| formula | space group | method | phonon frequency ω of the mode with the highest Raman intensity [cm^-1] | percentage contribution of the strongest mode to the total integrated Raman intensity | absolute Raman scattering efficiency of the strongest line [×10⁻⁹ per cm per sr] | total Raman scattering efficiency S [×10⁻⁹ per cm per sr] | average high-frequency dielectric constant ε∞ |
|---|---|---|---|---|---|---|---|
| Al₅P₃Se₃ | #25 | r2SCAN | 114 | 45 | 860 | 1900 | 6.38 |
| tetragonal lanthanum niobate | - | r2SCAN | 807 | 24 | 300 | 1200 | 4.33 |
| BaAg₂SnSe₂S₂ | #5 | r2SCAN+rVV10 and r2SCAN | 220 | 27 | 3600 | 13000 | 6.66 |
| ZnInGaS₄ | #82 | r2SCAN | 216 | 46 | 1000 | 2200 | 5.44 |
| ZnAl4As4Se | R3m | r2SCAN | 361 | 31 | 240 | 750 | 7.87 |